Computed values

r²SCAN predicts that the 119Sn nuclear gamma resonance (NGR) spectrum of Ag12GaSn3 in P4/mmm, No. 123 has an average isomer shift relative to CaSnO3 or SnO2 of 2.14 mm/s.